formula, space group, functional, number of interstitial electrons per formula unit
CaY2Ge2, P4/mbm, r²SCAN, 0.29
Y12Fe6In, Im-3, r²SCAN, 0.78
Y12Zn6Sn, Im-3, r²SCAN, 0.98
Ba5In2As, I4/mcm, r²SCAN, 0.09
Ta2ReBe2, P4/mbm, r²SCAN, 0.89
Ca5Sn2, Cccm, r²SCAN, 0.86
Sr5O4, I4/m, r²SCAN, 0.82
YMg11Ni, C2/m, r²SCAN, 3.99
Zr3Au2Al, Fd-3m, r²SCAN, 0.05
Sr11Mg2Si10, C2/m, r²SCAN, 0.37
Li7Ba2, R-3m, r²SCAN, 7.12
La6Al2O, Fm-3m, r²SCAN, 0.38
ZrMo, P4/nmm, r²SCAN, 0.02
Ca9In4, I4/m, r²SCAN, 0.30
Y5Cu2Sn, I4/mcm, r²SCAN, 0.24
Ca4Rh, I4_1/amd, r²SCAN, 0.43
ScZr4, I4/m, r²SCAN, 0.03
Y8C3O2, C2/m, r²SCAN, 1.83